Formula & Space group & Method & Result \\
\hline
tetragonal TaRhPt2 & No. 123 & DFT (r2SCAN) & EFG asymmetry (Ta) 0.00; EFG tensor eigenvalue V_zz for Rh -4.71 ×10²¹ V/m²; EFG asymmetry (Rh) 0.00 \\
tetragonal BaCa2MgNi & No. 123 & DFT (r2SCAN) & EFG asymmetry (Ba) 0.00; EFG tensor eigenvalue V_zz for Mg -2.68 ×10²¹ V/m²; EFG asymmetry (Mg) 0.00 \\
rhombohedral Ba2IrGa2 & No. 166 & r2SCAN+rVV10 & EFG asymmetry (Ba) 0.00; EFG tensor eigenvalue V_zz for Ga 9.53 ×10²¹ V/m²; EFG asymmetry (Ga) 0.00 \\
tetragonal Pu2TcPt3Si4 & No. 115 & DFT (r2SCAN) & EFG asymmetry (Tc) 0.00 \\
orthorhombic LaRhPt & No. 74 & DFT (r2SCAN) & EFG asymmetry (La) 1; magnitude of e²qQ/h at the La site 7.80 MHz; highest NQR transition frequency for La 1.49 MHz; EFG tensor eigenvalue V_zz for Rh -9.09 ×10²¹ V/m²; EFG asymmetry (Rh) 0.04 \\
hexagonal LiMg(NH3)2(BH4)3 & No. 176 & DFT (r2SCAN) & EFG asymmetry (B) 0.03; magnitude of e²qQ/h at the B site 0.180 MHz; highest NQR transition frequency for B 0.090 MHz; EFG tensor eigenvalue V_zz for N -6.51 ×10²¹ V/m²; EFG asymmetry (N) 0.00; magnitude of e²qQ/h at the N site 3.22 MHz \\
monoclinic HfPd2Au2 & No. 12 & DFT (r2SCAN) & EFG asymmetry (Hf) 0.58 \\
cubic Cs2NaYbI6 & No. 225 & r2SCAN+rVV10 & EFG asymmetry (I) 0.22; magnitude of e²qQ/h at the I site 219 MHz; highest NQR transition frequency for I 65.0 MHz \\
cubic AlV2Te4 & No. 227 & r2SCAN+rVV10 & EFG asymmetry (Te) 0.00 \\
tetragonal LaAu2Ga2 & No. 139 & DFT (r2SCAN) & EFG asymmetry (La) 0.00; EFG tensor eigenvalue V_zz for Ga 1.23 ×10²¹ V/m²; EFG asymmetry (Ga) 0.00 \\
Ba4CrNb3O12 & Im-3m & r2SCAN+U & EFG asymmetry (Nb) 0.00; magnitude of e²qQ/h at the Nb site 1.12 MHz; highest NQR transition frequency for Nb 0.186 MHz \\
tetragonal PbAu2F8 & No. 97 & DFT (r2SCAN) & EFG asymmetry (Pb) 0.00; EFG tensor eigenvalue V_zz for F 21.9 ×10²¹ V/m²; EFG asymmetry (F) 0.11 \\